Simulation summary

1. CsTl3I4 [R-3m]: r2SCAN net moment 0.00 μB/formula unit
2. Ba2UCrO6 [Fm-3m]: r2SCAN+SOC (remark: other calculations of this phase find no net moment) net moment 3.95 μB/formula unit
3. Al₂CoMn [P4/mmm]: PBE net magnetic moment 2.14 μB per formula unit
4. BiBr₃O₃Y₂ [C2/m]: r2SCAN net magnetic moment 0.00 μB per formula unit
5. Co₈HfMg₃ [P3m1]: r2SCAN magnetic moment 11.91 μB/formula unit
6. OsRuSbY [P4/nmm]: r2SCAN+rVV10 net magnetic moment 0.00 μB per formula unit
7. P₂PtTh₂ [P6₃/mmc]: r2SCAN total spin moment 0.00 μB/formula unit
8. CoTh [P6₃/mmc]: r2SCAN+rVV10 total magnetic moment 0.00 μB/formula unit
9. Na2Sn3 [P21/m]: r2SCAN net moment m per formula unit 0.00 Bohr magnetons
10. Cd₂KMg₂P₃ [R3̄m]: r2SCAN+rVV10 net magnetic moment 0.00 μB per formula unit
11. BaHgNa₂P₂ [Pmc2₁]: r2SCAN+rVV10 net moment 0.00 μB/formula unit
12. LaCoZn3 [Pm-3m]: mTASK (remark: another spin order may be lower) magnetic moment 1.32 μB per formula unit
13. BaMo₄P₄ [Cmmm]: PBE magnetic moment 0.00 μB/formula unit
14. BiK₄Pu₃Se₈ [R3̄m]: r2SCAN+rVV10 total spin moment 15.00 μB/formula unit
15. Cs6Li5AlAs2Te2Se2 [Pma2]: r2SCAN+rVV10 magnetic moment 0.00 μB/formula unit
16. CoFe₄Nb [F4̄3m]: rev-vdW-DF2 net magnetisation 7.22 μB per formula unit